Computed values

SnGe3Se3Te (space group Cm) by r2SCAN meta-GGA → conventional cell volume 416.4 Å³, number of atoms in the cell 16
Li2VNbO6 (space group P4/m) by SevenNet-l3i5 (machine-learned potential) → conventional cell volume (10 atoms) 108.9 Å³
Cl6GaIn2Rb (space group #146) by HSE06 hybrid DFT → cell volume V (hexagonal axes, 30 atoms) 955.9 Å³
Br2Li5N (space group #123) by r2SCAN+rVV10 → unit-cell volume (Z = 1) 158.6 Å³
CsInKO4Sc (space group #2) by r2SCAN meta-GGA → volume of the unit cell (Z = 2) 249.1 Å³
Mo3In (space group Pm-3n) by WC → conventional cell volume 131.7 Å³, number of formula units Z 2
Pb2Rb2Se4Sr (space group #12) by DFT (PBEsol) → unit cell volume (18 atoms) 604.6 Å³
AuCu2Mg (space group #123) by PET-OMAD-S (machine-learned potential) → unit-cell volume (4 atoms) 56.38 Å³